First-principles data

the Al0.625Ga0.375As0.75Sb0.25/Al0.75Ga0.25As0.375Sb0.625 heterojunction, coherently strained to (001)-oriented InP was studied in HSE06+SOC, where its electron barrier from the first layer into the second equals 0.130 eV, its hole barrier from the first layer into the second equals -0.190 eV, its calculated first layer's gap equals 1.469 eV and its calculated second layer's gap equals 1.409 eV. Within HSE06+SOC, the Al0.625Ga0.375As0.875Sb0.125/Al0.1875Ga0.8125As heterojunction, coherently strained to (001)-oriented GaAs is found to have an electron barrier from the first layer into the second of -0.135 eV, a hole barrier from the first layer into the second of 0.056 eV, a calculated first layer's gap of 1.613 eV and a calculated second layer's gap of 1.534 eV. Within HSE06+SOC, ZnO/Mg0.25Cd0.25Zn0.5O on ZnO(10−10) is found to have an electron barrier from the first layer into the second of -0.228 eV, a calculated first layer's gap of 2.47 eV and a calculated second layer's gap of 2.47 eV. Within HSE06+SOC, the Si0.4375Ge0.5625/Si heterojunction, coherently strained to (110)-oriented Si0.25Ge0.75 is found to have an electron barrier from the first layer into the second of -0.348 eV, a hole barrier from the first layer into the second of 0.300 eV, a calculated first layer's gap of 0.958 eV and a calculated second layer's gap of 0.909 eV. Within a dielectric-dependent hybrid+SOC, the β-Al0.75Ga1.25O3/β-Al0.75In0.5Ga0.75O3 heterojunction, coherently strained to (−201)-oriented β-Ga2O3 is found to have an electron barrier from the first layer into the second of -0.359 eV, a calculated first layer's gap of 5.73 eV and a calculated second layer's gap of 4.97 eV. the Sr0.5Pb0.5Zr0.75Sn0.25O3/Ca0.5Pb0.5HfO3 heterojunction, coherently strained to (001)-oriented BaHf0.75Ti0.25O3 was studied in a dielectric-dependent hybrid+SOC (remark: this method failed a lab check: barrier for electrons), where its electron barrier from the first layer into the second equals 0.192 eV. the Zn0.0625Cd0.9375Te/Cd0.6875Mg0.3125Te heterojunction, coherently strained to (110)-oriented CdTe was studied in HSE06+SOC, where its electron barrier from the first layer into the second equals 0.255 eV, its hole barrier from the first layer into the second equals 0.204 eV, its calculated first layer's gap equals 1.257 eV and its calculated second layer's gap equals 1.716 eV. Within HSE06+SOC, the CdS/MgS0.625Te0.375 heterojunction, coherently strained to (001)-oriented InP is found to have an electron barrier from the first layer into the second of 1.394 eV, a hole barrier from the first layer into the second of -0.754 eV, a calculated first layer's gap of 2.092 eV and a calculated second layer's gap of 2.732 eV. Al0.3125Ga0.6875Sb/InAs0.9375P0.0625 on GaSb(001) was studied in HSE06+SOC, where its electron barrier from the first layer into the second equals -1.162 eV, its hole barrier from the first layer into the second equals 0.482 eV, its calculated first layer's gap equals 0.984 eV and its calculated second layer's gap equals 0.303 eV. the AlP0.8125Sb0.1875/AlAs0.375P0.5625Sb0.0625 heterojunction, coherently strained to (110)-oriented GaAs was studied in HSE06+SOC, where its electron barrier from the first layer into the second equals 0.081 eV, its hole barrier from the first layer into the second equals 0.182 eV, its calculated first layer's gap equals 1.595 eV and its calculated second layer's gap equals 1.858 eV. Within HSE06+SOC, Hg0.1875Cd0.8125Te/MgTe on CdTe(001) is found to have an electron barrier from the first layer into the second of 1.255 eV, a hole barrier from the first layer into the second of 0.761 eV, a calculated first layer's gap of 0.919 eV and a calculated second layer's gap of 2.935 eV. Within HSE06+SOC, the Al0.625Ga0.375Sb/GaSb heterojunction, coherently strained to (001)-oriented GaSb is found to have an electron barrier from the first layer into the second of -0.437 eV, a hole barrier from the first layer into the second of -0.275 eV, a calculated first layer's gap of 1.302 eV and a calculated second layer's gap of 0.589 eV. Within HSE06+SOC, In0.4375Al0.0625Ga0.5P/Al0.375Ga0.625As on GaAs(001) is found to have an electron barrier from the first layer into the second of 0.057 eV, a hole barrier from the first layer into the second of -0.303 eV, a calculated first layer's gap of 2.058 eV and a calculated second layer's gap of 1.812 eV. Within a dielectric-dependent hybrid+SOC, the Ba0.5Pb0.5SnO3/SrHfO3 heterojunction, coherently strained to (001)-oriented KTaO3 (remark: this method failed a lab check: barrier for electrons) is found to have an electron barrier from the first layer into the second of 2.526 eV. the Zn0.6875Cd0.3125Se/Zn0.5625Mg0.4375S0.3125Se0.5Te0.1875 heterojunction, coherently strained to (001)-oriented Zn0.875Cd0.125Se was studied in HSE06+SOC, where its electron barrier from the first layer into the second equals 0.528 eV, its hole barrier from the first layer into the second equals 0.0944 eV, its calculated first layer's gap equals 1.90 eV and its calculated second layer's gap equals 2.52 eV. the KTaO3/K0.5Ag0.5Ta0.75Nb0.25O3 heterojunction, coherently strained to (001)-oriented KTaO3 was studied in a dielectric-dependent hybrid+SOC (remark: this method failed a lab check: barrier for electrons), where its electron barrier from the first layer into the second equals -0.234 eV. Within a dielectric-dependent hybrid+SOC, SrTiO3/AgTa0.75Sb0.25O3 on SrTiO3(001) (remark: this method failed a lab check: barrier for electrons) is found to have an electron barrier from the first layer into the second of 0.162 eV. Within HSE06+SOC, the AlAs/Al0.875Ga0.125As heterojunction, coherently strained to (001)-oriented AlP0.6875Sb0.3125 is found to have an electron barrier from the first layer into the second of 0.066 eV, a hole barrier from the first layer into the second of -0.076 eV, a calculated first layer's gap of 1.966 eV and a calculated second layer's gap of 1.956 eV. Within HSE06+SOC, the In0.125Al0.8125Ga0.0625As/Al0.25Ga0.75As0.875P0.125 heterojunction, coherently strained to (001)-oriented GaAs is found to have an electron barrier from the first layer into the second of 0.060 eV, a hole barrier from the first layer into the second of -0.219 eV, a calculated first layer's gap of 1.877 eV and a calculated second layer's gap of 1.717 eV. Within HSE06+SOC, the InAs/In0.1875Al0.3125Ga0.5As heterojunction, coherently strained to (001)-oriented InP is found to have an electron barrier from the first layer into the second of 0.618 eV, a hole barrier from the first layer into the second of 0.208 eV, a calculated first layer's gap of 0.319 eV and a calculated second layer's gap of 1.145 eV. Hg0.125Cd0.875Se/CdS0.375Se0.5625Te0.0625 on GaSb(110) was studied in HSE06+SOC, where its electron barrier from the first layer into the second equals 0.176 eV, its hole barrier from the first layer into the second equals 0.0683 eV, its calculated first layer's gap equals 1.14 eV and its calculated second layer's gap equals 1.38 eV. Within HSE06+SOC, the Al0.5Ga0.5As0.625Sb0.375/AlP0.9375Sb0.0625 heterojunction, coherently strained to (001)-oriented GaAs is found to have an electron barrier from the first layer into the second of -0.603 eV, a hole barrier from the first layer into the second of 1.001 eV, a calculated first layer's gap of 1.276 eV and a calculated second layer's gap of 1.674 eV. the In0.4375Al0.5625As0.5625Sb0.4375/In0.875Ga0.125As0.8125Sb0.1875 heterojunction, coherently strained to (001)-oriented GaSb was studied in HSE06+SOC, where its electron barrier from the first layer into the second equals -0.839 eV, its hole barrier from the first layer into the second equals -0.097 eV, its calculated first layer's gap equals 1.082 eV and its calculated second layer's gap equals 0.147 eV. Zn0.375Cd0.625Se/CdS0.75Se0.25 on InP(001) was studied in HSE06+SOC, where its electron barrier from the first layer into the second equals -0.156 eV, its hole barrier from the first layer into the second equals 0.386 eV, its calculated first layer's gap equals 1.618 eV and its calculated second layer's gap equals 1.848 eV. Within HSE06+SOC, the Al0.625Ga0.375P/In0.3125Ga0.6875P heterojunction, coherently strained to (001)-oriented GaP is found to have an electron barrier from the first layer into the second of 0.269 eV, a hole barrier from the first layer into the second of -0.498 eV, a calculated first layer's gap of 2.206 eV and a calculated second layer's gap of 1.977 eV. the In0.3125Al0.6875As0.1875P0.8125/GaAs0.625P0.375 heterojunction, coherently strained to (001)-oriented GaAs was studied in HSE06+SOC, where its electron barrier from the first layer into the second equals 0.126 eV, its hole barrier from the first layer into the second equals -0.585 eV, its calculated first layer's gap equals 2.06 eV and its calculated second layer's gap equals 1.61 eV. Within HSE06+SOC, In0.625Ga0.375As/In0.3125Al0.6875As on In0.375Al0.625As(001) is found to have an electron barrier from the first layer into the second of 0.872 eV, a hole barrier from the first layer into the second of 0.405 eV, a calculated first layer's gap of 0.557 eV and a calculated second layer's gap of 1.83 eV. Within HSE06+SOC, the In0.5Al0.5P/Zn0.875Cd0.125Se heterojunction, coherently strained to (110)-oriented GaAs (remark: this method failed a lab check: barrier for electrons) is found to have an electron barrier from the first layer into the second of -0.205 eV. Within a dielectric-dependent hybrid+SOC, the β-Al1.25Ga0.75O3/β-AlGaO3 heterojunction, coherently strained to (001)-oriented β-Al1.25Ga0.75O3 is found to have an electron barrier from the first layer into the second of -0.221 eV, a calculated first layer's gap of 6.701 eV and a calculated second layer's gap of 6.410 eV. Within HSE06+SOC, AlAs0.875Sb0.125/AlAs0.375Sb0.625 on InP(001) is found to have an electron barrier from the first layer into the second of 0.269 eV, a hole barrier from the first layer into the second of -0.392 eV, a calculated first layer's gap of 1.537 eV and a calculated second layer's gap of 1.414 eV. Within HSE06+SOC, the In0.25Al0.625Ga0.125As/In0.75Al0.25As heterojunction, coherently strained to (001)-oriented InP is found to have an electron barrier from the first layer into the second of -0.521 eV, a hole barrier from the first layer into the second of -0.177 eV, a calculated first layer's gap of 1.577 eV and a calculated second layer's gap of 0.878 eV. Within HSE06+SOC, GaSb/In0.125Al0.875Sb on GaSb(001) is found to have an electron barrier from the first layer into the second of 0.429 eV, a hole barrier from the first layer into the second of 0.334 eV, a calculated first layer's gap of 0.589 eV and a calculated second layer's gap of 1.352 eV.